DFT results

1. DyCd2 (P6/mmm): r2SCAN wavelength of the dip in reflectivity 500 nm, reflectivity at the dip wavelength 42 %